Computed values

PBEsol gives trigonal ScBP2 (No. 156) a volume of the unit cell of 62.64 Å³, a number of atoms in the cell of 4 and a volume per atom of 15.66 Å³.
r2SCAN predicts that monoclinic Cu5O4F (No. 13) has a volume of the unit cell of 445.2 Å³ and a number of atoms in the cell of 40.
r2SCAN predicts that monoclinic CuNbO3 (No. 12) has a volume of the unit cell of 550.4 Å³ and a number of formula units Z of 8.
r2SCAN gives orthorhombic Mn2FeGa3 (No. 64) a volume of the unit cell (48 atoms) of 656.6 Å³.
r2SCAN predicts that tetragonal LiAgGa2Te4 (No. 121) has a volume of the unit cell (16 atoms) of 481.5 Å³.
r2SCAN predicts that tetragonal PmCuOSe (No. 129) has a volume of the unit cell of 137.7 Å³ and a number of formula units Z of 2.
MACE-MPA-0 (machine-learned potential) gives cubic Be3HgTe4 (No. 215) a volume of the unit cell (8 atoms) of 208.0 Å³ and a volume per atom of 26.00 Å³.
SevenNet-0 (machine-learned potential) predicts that hexagonal VZn3 (No. 194) has a volume of the unit cell (Z = 2) of 113.9 Å³ and a volume per atom of 14.24 Å³.
r2SCAN gives PtF3 (R-3) a volume of the unit cell (hexagonal axes) of 320.9 Å³ and a number of formula units Z of 6.
r2SCAN predicts that RbPaO3 (Pm-3m) has a volume of the unit cell of 84.15 Å³ and a number of formula units Z of 1.
GFN1-xTB (tight binding) predicts that monoclinic CuAgCdI4 (No. 5) has a volume of the unit cell of 495.1 Å³, a number of atoms in the cell of 14 and a volume per atom of 35.36 Å³.
PBEsol predicts that orthorhombic Ta4Nb2Mo (No. 65) has a volume of the unit cell of 248.0 Å³, a number of formula units Z of 2 and a volume per atom of 17.71 Å³.
r2SCAN+rVV10 gives monoclinic La6GeTe7 (No. 4) a volume of the unit cell of 1775 Å³ and a number of atoms in the cell of 56.
MACE-MPA-0 (machine-learned potential) predicts that HfPt2Au (P4/mmm) has a volume of the unit cell of 69.70 Å³ and a number of formula units Z of 1.
PBEsol predicts that rhombohedral HfTaV2O6 (No. 146) (remark: not the ground state; doubtful: it relaxed to a cell whose proportions differ from the given one's by over 8%) has a volume of the unit cell (hexagonal axes, 30 atoms) of 325.8 Å³.
r2SCAN+rVV10 gives Hf2Se3S3 (Pm) a volume of the unit cell of 179.4 Å³, a number of formula units Z of 1 and a volume per atom of 22.43 Å³.
PBEsol gives cubic AuSn3 (No. 221) a volume of the unit cell (Z = 1) of 94.67 Å³.
r2SCAN+rVV10 gives rhombohedral GeV2S5 (No. 166) a volume of the unit cell (hexagonal axes) of 444.7 Å³, a number of atoms in the cell of 24 and a volume per atom of 18.53 Å³.
r2SCAN predicts that hexagonal MnIr2B (No. 187) has a volume of the unit cell (Z = 1) of 49.84 Å³.
r2SCAN gives hexagonal KSr2Ga6 (No. 191) a volume of the unit cell of 239.2 Å³ and a number of atoms in the cell of 9.
PBEsol predicts that epsilon-FeSi (P213) has a volume of the unit cell (Z = 4) of 85.39 Å³.
PBE+D3(BJ) gives CdGeCl6 (R3) a volume of the unit cell (hexagonal axes, 24 atoms) of 607.0 Å³.
PBEsol gives tetragonal SrCaZr2O6 (No. 99) a volume of the unit cell of 141.1 Å³ and a number of formula units Z of 1.
PBEsol predicts that orthorhombic Mg2TiSiN4 (No. 31) has a volume of the unit cell of 183.5 Å³ and a number of atoms in the cell of 16.